Ag$_3$TaSe$_4$ (No. 215)
functional: r2SCAN meta-GGA
electronic permittivity by r2SCAN: 5.17